According to r²SCAN, intermetallic Mg2Pt3Zn2 [C2/m] has a ⟨q_Bader⟩(Mg) of 1.62 e, a ⟨q_Bader⟩(Pt) of -1.40 e and a ⟨q_Bader⟩(Zn) of 0.47 e.
At the r²SCAN level, intermetallic ScPt7 [Fm-3m] shows a K0 of 242 GPa.
According to r2SCAN+U+rVV10, rubidium potassium manganese chloride (Rb3KMn2Cl8) [P-3m1] has an energy above the convex hull of 90 meV/atom and a volumetric mass density of 2.54 g/cm³.
At the HSE06+D3(BJ) level, W2S3Te [P3m1] (uniaxial strain ε = -2% along [11-20]) shows a calculated band-gap energy of 1.03 eV.
At the r²SCAN level, intermetallic Re3CoOs [Cmcm] (remark: with spin-orbit coupling) shows a decomposition energy (negative if stable) of 54 meV/atom.
According to WC, Hg2Zn2Se3Te [P-4m2] (remark: without LO-TO splitting) has a maximum zone-center phonon frequency (no LO-TO splitting) of 216 cm-1.
According to rVV10, hafnium zirconium tin sulfide (Hf2ZrSn2S10) [Cm] has an enthalpy of formation of -1.17 eV/atom.
At the r²SCAN level, magnesium ruthenium boride (MgRu2B2) [P4/mbm] shows an enthalpy of formation of -0.27 eV/atom.